Simulation summary

When Fe2Ni8Cu (space group C2/m) is calculated with r2SCAN, the formation energy is -0.04 eV/atom.
We ran r²SCAN+rVV10 on Fr3BrF2 (space group Immm) and found that its formation energy is -2.51 eV/atom.
We ran r2SCAN on LiMn6O12 (space group P1) and found that its formation energy is -2.00 eV/atom.
When CuSb2F12 (space group P-1) is calculated with r²SCAN+rVV10, the formation energy is -2.37 eV/atom.
When La4Cu8Ge2SbP5 (space group Fmm2) is calculated with r2SCAN, the formation energy is -0.74 eV/atom.
When CoPtPdSi3 (space group P4mm) is calculated with PBEsol, the formation energy is -0.35 eV/atom.
We ran revTPSS on D022 VNi3 and found that its formation energy is -0.26 eV/atom.
We ran r²SCAN+rVV10 on SrPt2Bi4 (space group P42/mnm) and found that its formation energy is -0.40 eV/atom.